a-SiBH (atomic ratio Si:B:H = 6:60:34, density 1.976 g/cm³)
functional: r²SCAN+rVV10
remark: a learned potential made the glass
vibrational specific heat (harmonic, T = 500 K): 1.86 J/(g K)
vibrational specific heat (harmonic, T = 600 K): 2.06 J/(g K)

C5H4CuNS (C2/c)
functional: r²SCAN+rVV10
N 2p orbital occupancy per atom: 3.3
normalized first moment of the occupied N 2p projected density of states about the VBM: -5.75 eV
H 1s orbital occupancy per atom: 0.6
normalized first moment of the occupied H 1s projected density of states about the VBM: -7.29 eV
Cu 3d orbital occupancy per atom: 9.7
normalized first moment of the occupied Cu 3d projected density of states about the VBM: -1.77 eV